formula  space group  method  remark  net magnetic moment [μB per formula unit]
Hg3Se8Zn5  Pm, No. 6  DFT (r2SCAN)  -  0.00
Na3Fe3TiO8  P2/m  r2SCAN+U  -  0.00
Ag2Hg2O4Pb  P4/nbm, No. 125  r2SCAN+rVV10  -  0.00
Ni2RhGe  Fmmm  DFT (r2SCAN)  -  1.02
chalcopyrite BeGeN2  -  DFT (r2SCAN)  -  0.00
paramontroseite O2V  Pnma, No. 62  vdW-DF-C09  -  1.00
Ru2TiSi  Fm-3m  DFT (r2SCAN)  -  0.00
As2NiY6  P-62m, No. 189  DFT (r2SCAN)  -  4.51
Co3Cs2Ga13  Pmma, No. 51  r2SCAN+rVV10  -  0.00
CrS  C2/c  optB88-vdW  in its own antiferromagnetic order  0.00
AsBaCu4S2  P4/mmm, No. 123  DFT (r2SCAN)  -  0.00
MgO2  I4/mcm  r2SCAN+rVV10  -  0.00
Ag8Hg3Se8Sn4TcTe8  C2, No. 5  r2SCAN+rVV10  -  0.00
CMn4P  I422, No. 97  DFT (r2SCAN)  another spin order may be lower  11.42
Ba2CuP2O8  C2/m  DFT (r2SCAN)  not the ground state  1.00
Zr2Ni12P7  P-6  DFT (r2SCAN)  -  0.00